Sr$_4$RhSn$_2$O$_{10}$ (space group P2$_1$/c), (100) surface
functional: r²SCAN
remark: on (100), O next to Sr, H to O and Sr
DFT-r2SCAN reaction barrier for H$_2$O dissociation from the adsorbed molecular precursor: 0.05 eV

GaHf$_3$N$_2$ (space group P6$_3$/mmc), (10$\bar{1}$0) surface
functional: r²SCAN
remark: on (10−10), next to Hf
DFT-r2SCAN reaction barrier for H$_2$O dissociation from the adsorbed molecular precursor: 0.26 eV
energy of dissociatively adsorbed H$_2$O with adjacent fragments, using the r²SCAN functional: -2.93 eV
transition-state energy E$_{TS}$ for dissociative adsorption of H$_2$O (r²SCAN): -0.63 eV